Calculated properties

| Crystal | Space group | Functional | Remark | ΔH$_f$ [eV/atom] |
|---|---|---|---|---|
| trigonal S$_5$TeZr$_3$ | No. 156 | TM | doubtful: it includes the strain energy of another functional's geometry | -1.53 |
| NiPd3Sb12 | R-3 | r2SCAN+rVV10 | - | -0.20 |